Calculations on trigonal Ir4VSi5 (#156) with PBEsol yield an enthalpy of formation of -0.5 eV per atom.
With PBEsol, we obtain for TiNb4Mo5 (P4/mmm) an enthalpy of formation of -0.1 eV per atom.
Calculations on orthorhombic Zn2Au3Cu3 (#71) with r2SCAN yield an enthalpy of formation of -0.1 eV per atom.
Calculations on orthorhombic Bi3LiO4At2 (#38) with r2SCAN yield an enthalpy of formation of -1.2 eV per atom.
With r2SCAN+rVV10, we obtain for orthorhombic LaIBr (#63) an enthalpy of formation of -1.8 eV per atom.
Calculations on rhombohedral Ir4Rh (#166) with r2SCAN yield an enthalpy of formation of 0.0 eV per atom.
Calculations on RuCuIn (P4/nmm) with HSE06 yield an enthalpy of formation of 0.0 eV per atom.
With r2SCAN+D4, we obtain for orthorhombic GaNbSi (#43) an enthalpy of formation of -0.4 eV per atom.
As measured, NiCl2 (R-3m) has a formation enthalpy of -305.5 kJ/mol (CdCl2 type). With PBE+U, we obtain for CdCl2-type NiCl2 (R-3m) an enthalpy of formation of -1.0 eV per atom.
Calculations on tetragonal ZrOTe (#129) with HSE06 yield an enthalpy of formation of -2.3 eV per atom.
Calculations on cubic Ga2PdRu (#225) with PBEsol yield an enthalpy of formation of -0.5 eV per atom.
Calculations on tetragonal Pd4Zr2HfSb4 (#121) with r2SCAN yield an enthalpy of formation of -0.8 eV per atom.